1. CrSi2O6 (C2): r²SCAN+U volume of the conventional unit cell 474.5 Å³, number of formula units Z 4
2. strontium zinc selenide (SrZnSe2) (#115): r²SCAN+rVV10 volume of the conventional unit cell (4 atoms) 122.2 Å³
3. HfTiN (P3m1): DFT (PBEsol) volume of the conventional unit cell 41.13 Å³, number of atoms in the cell 3
4. strontium calcium titanium oxide (Sr4Ca11TiO16) (#139): r²SCAN0 volume of the conventional unit cell 918.4 Å³, number of formula units Z 2
5. gallium arsenide (GaAs) (#194): GFN1-xTB (tight binding) volume of the conventional unit cell (Z = 2) 79.19 Å³
6. calcium magnesium nitride (CaMgN2) (#194): hybrid DFT (HSE06) volume of the conventional unit cell 96.88 Å³, number of formula units Z 2
7. Y2CoOs3Si4 (C222): DFT (r2SCAN) volume of the conventional unit cell 324.2 Å³, number of atoms in the cell 20
8. Li8TeSe3O16 (#3): DFT (r2SCAN) volume of the conventional unit cell 277.8 Å³, number of formula units Z 1